{"compound": "ordered CsPbBr1.5Cl1.5", "space_group": "Cm", "method": "HSE06", "unit cell volume [Å³]": 750.4, "number of atoms in the cell": 20, "volume per atom [Å³]": 37.52}
{"compound": "beta-potassium hexafluoroaluminate", "method": "B3LYP", "unit cell volume [Å³]": 1581, "number of formula units Z": 10}
{"compound": "ordered Ba0.5Ca0.5S", "space_group": "P6_3/mmc", "method": "r2SCAN", "unit cell volume [Å³]": 220.3, "number of atoms in the cell": 8}
{"compound": "K2AsH", "space_group": "Cmcm", "method": "r2SCAN+rVV10", "volume of the unit cell (Z = 4) [Å³]": 491.2}
{"compound": "VCoFe", "space_group": "P4/nmm", "method": "MACE-MPA-0 (machine-learned potential)", "unit-cell volume (6 atoms) [Å³]": 71.27, "volume per atom [Å³]": 11.88}
{"compound": "C10H12MnN6O2Se2", "space_group": "P2_1/c", "method": "r2SCAN+rVV10", "cell volume V (66 atoms) [Å³]": 799.3}
{"compound": "HfMnAuRh", "space_group": "F-43m", "method": "HSE06", "unit cell volume [Å³]": 273.8, "number of formula units Z": 4}
{"compound": "Co3Ag3Sb4", "space_group": "Pm", "method": "r2SCAN+rVV10", "unit-cell volume [Å³]": 1430, "number of atoms in the cell": 80}